We ran r²SCAN+U on Mn2InPaO6 (space group R3) and found that its average partial charge on manganese by Bader partitioning is 1.51 e, its average partial charge on indium by Bader partitioning is 1.99 e, its average partial charge on protactinium by Bader partitioning is 2.93 e and its average partial charge on oxygen by Bader partitioning is -1.32 e.
When CaHfTi2O7 (space group P-1) is calculated with r2SCAN meta-GGA, the average partial charge on calcium by Bader partitioning is 1.61 e, the average partial charge on hafnium by Bader partitioning is 2.73 e, the average partial charge on titanium by Bader partitioning is 2.35 e and the average partial charge on oxygen by Bader partitioning is -1.29 e.